DFT results

cesium potassium platinum hydride Cs3KPt2H4 (P-4m2); DFT (LDA); unit-cell volume: 257.2 Å³; number of atoms in the cell: 10; volume per atom: 25.72 Å³
europium hexaboride (Pm-3m); DFT-r2SCAN; volume of the unit cell (Z = 1): 71.61 Å³
intermetallic RhAgCu6 (Pmm2); PET-OMat-S (machine-learned potential); unit cell volume (Z = 1): 103.7 Å³
zirconium tin nitride ZrSnN2 (R3m); DFT-r2SCAN; volume of the unit cell (hexagonal axes): 198.2 Å³; number of atoms in the cell: 12
V4W3Al (Pmmm); DFT-r2SCAN; volume of the conventional unit cell (Z = 1): 115.1 Å³
calcium zinc cobalt telluride CaZn2CoTe4 (P3m1); DFT-r2SCAN; cell volume (Z = 4): 873.0 Å³
intermetallic Nb10SnPb (C2/m); DFT-HSE06; unit-cell volume: 443.5 Å³; number of formula units Z: 2
intermetallic CuAg4 (Immm); HSE12; unit cell volume: 166.8 Å³; number of formula units Z: 2
yttrium scandium indium telluride YSc2In3Te6 (C2/m); DFT-PBEsol; volume of the conventional unit cell: 715.2 Å³; number of formula units Z: 2
Ti3Ir2NiIn2Si (Amm2); DFT-r2SCAN; volume of the conventional unit cell (Z = 2): 281.3 Å³
TiMoSi3C5 (P3m1); DFT-PBEsol; unit cell volume (10 atoms): 113.0 Å³
scandium indium aluminum nitride ScInAl4N6 (Cm); DFT-PBEsol; unit cell volume: 281.9 Å³; number of atoms in the cell: 24
CsCl-type ScCo; DFT-r2SCAN; cell volume (2 atoms): 30.90 Å³
hafnium tungsten nitride HfWN2 (P-6m2); rSCAN; cell volume V: 42.94 Å³; number of formula units Z: 1
Zn2AsI (I-42d); DFT-PBEsol; volume of the conventional unit cell (Z = 4): 425.0 Å³; volume per atom: 26.56 Å³
Si4GeC3 (P3m1); DFT-PBEsol; unit cell volume (Z = 1): 105.2 Å³
BaAu3Si (P4/nmm); DFT-PBEsol; unit cell volume: 220.2 Å³; number of atoms in the cell: 10; volume per atom: 22.02 Å³
intermetallic PtTlPb (F-43m); DFT-r2SCAN; unit cell volume: 301.0 Å³; number of formula units Z: 4
Zn2Hg6SeSTe6 (R3m); Stillinger-Weber (force field); volume of the unit cell (hexagonal axes): 1457 Å³; number of formula units Z: 3; volume per atom: 30.36 Å³
rock-salt SrTe (Fm-3m); rSCAN; unit cell volume (Z = 4): 301.6 Å³
NbCrNi2Sn2 (P63/mmc); DFT-r2SCAN; cell volume (12 atoms): 187.9 Å³; volume per atom: 15.66 Å³
C6H6IAs (P2_1/m); PET-MAD-S 1.6+D3(BJ) (machine-learned potential); cell volume V: 392.2 Å³; number of atoms in the cell: 28; volume per atom: 14.01 Å³
LiGaSe2 (P-4m2); PBEsol+D3(BJ); unit-cell volume: 87.39 Å³; number of atoms in the cell: 4
MnGe (P213); rev-vdW-DF2; volume of the unit cell: 106.5 Å³; number of atoms in the cell: 8; volume per atom: 13.31 Å³
NaTa3N5 (Cmcm); DFT-PBEsol; unit cell volume: 418.3 Å³; number of atoms in the cell: 36
vanadium tungsten oxide VWO4 (Pbcn); DFT-r2SCAN; unit cell volume: 252.0 Å³; number of atoms in the cell: 24
PX-phase lead(II) titanate; r²SCAN+rVV10; unit cell volume (40 atoms): 576.8 Å³; volume per atom: 14.42 Å³
Li4CrCl6F (F-43m); r²SCAN+U; volume of the conventional unit cell (Z = 4): 1018 Å³
SmIr2Si2 (I4/mmm); HSEsol; unit cell volume (Z = 2): 168.0 Å³; volume per atom: 16.80 Å³
cadmium mercury thallium chloride Cd3HgTl4Cl4 (I-42m); PET-OMat-S (machine-learned potential); volume of the unit cell: 767.8 Å³; number of formula units Z: 2
thallium copper fluoride Tl2CuF4 (I4/mmm); r²SCAN+U; cell volume: 236.7 Å³; number of formula units Z: 2; volume per atom: 16.91 Å³
Cd5OS4 (I-4); r²SCAN+rVV10; unit cell volume: 457.6 Å³; number of formula units Z: 2